First-principles data

| formula | space group | theory | range-separation parameter μ [Å⁻¹] |
|---|---|---|---|
| KLi2PS4 | I-42m, tetragonal | a fit to the RPA's screening (on r²SCAN's bands) | 1.23 |
| Tl2AsF5 | Fmm2 | a fit to the RPA's screening (on r²SCAN's bands) | 1.21 |
| Rb2ZnTiO4 | I-4, tetragonal | a fit to the RPA's screening (on r²SCAN's bands) | 1.34 |
| Na2AgAs | Cmcm | a fit to the RPA's screening (on r²SCAN's bands) | 1.09 |
| Na2SiTeO6 | P-1 | a fit to the RPA's screening (on r²SCAN's bands) | 1.40 |
| antiperovskite Sr3SbN | Pm-3m, cubic | a fit to the RPA's screening (on r²SCAN's bands) | 1.19 |
| 2H-lead iodide | - | a fit to the RPA's screening (on r²SCAN's bands) | 1.11 |
| Ba2TiSi2O8 | P4bm, tetragonal | a fit to the RPA's screening (on r²SCAN's bands) | 1.38 |
| KSnCl3 (potassium trichlorostannate) | Pnma, orthorhombic | a fit to the RPA's screening (on r²SCAN's bands) | 1.22 |
| Na3BP2 | C2/m, monoclinic | a fit to the RPA's screening (on r²SCAN's bands) | 1.09 |
| Bi2OS2 | P4/nmm, tetragonal | a fit to the RPA's screening (on r²SCAN's bands) | 1.24 |
| ordered Sn0.5Ge0.5Te | Cm, monoclinic | a fit to the RPA's screening (on r²SCAN's bands) | 1.19 |
| CaGa2I4 | C2/m | a fit to the RPA's screening (on r²SCAN's bands) | 1.13 |
| KBiS2 (potassium bismuth sulfide) | R-3m, rhombohedral | a fit to the RPA's screening (on r²SCAN's bands) | 1.19 |
| zinc metagermanate ilmenite | - | a fit to the RPA's screening (on r²SCAN's bands) | 1.50 |
| K2TlCl3 | P4/mmm, tetragonal | a fit to the RPA's screening (on r²SCAN's bands) | 1.27 |
| SrAu2ThO4 | C2/m, monoclinic | a fit to the RPA's screening (on r²SCAN's bands) | 1.31 |
| half-Heusler LiMgBi | F-43m | a fit to the RPA's screening (on r²SCAN's bands) | 1.06 |
| RbSrBr3 | Cmcm | a fit to the RPA's screening (on r²SCAN's bands) | 1.20 |
| Rb2Be3(CN2)4 | C2 | a fit to the RPA's screening (on r²SCAN's bands) | 1.31 |
| PbCO3 (lead carbonate) | P213, cubic | a fit to the RPA's screening (on r²SCAN's bands) | 1.22 |
| ordered Ga1.125Al0.875O3 | P1, triclinic | a fit to the RPA's screening (on r²SCAN's bands) | 1.46 |
| rhombohedral ZnIn2S4 | R3m | a fit to the RPA's screening (on r²SCAN's bands) | 1.24 |
| Ga6Al2S9 | P3m1, trigonal | a fit to the RPA's screening (on r²SCAN's bands) | 1.25 |
| CsZnAs | Cmce, orthorhombic | a fit to the RPA's screening (on r²SCAN's bands) | 1.11 |
| α-LiMgP | - | a fit to the RPA's screening (on r²SCAN's bands) | 1.15 |
| Rb2CaH4 | I4/mmm, tetragonal | a fit to the RPA's screening (on r²SCAN's bands) | 1.17 |
| ordered Mg0.5Zn0.5Te | I-42d, tetragonal | a fit to the RPA's screening (on r²SCAN's bands) | 1.13 |
| otavite (cadmium carbonate) | - | a fit to the RPA's screening (on r²SCAN's bands) | 1.45 |
| Na5PS4Cl2 | Amm2, orthorhombic | a fit to the RPA's screening (on r²SCAN's bands) | 1.19 |
| SrZn2N2 | P-3m1, trigonal | a fit to the RPA's screening (on r²SCAN's bands) | 1.40 |
| B2C | P4/mbm | a fit to the RPA's screening (on r²SCAN's bands) | 1.34 |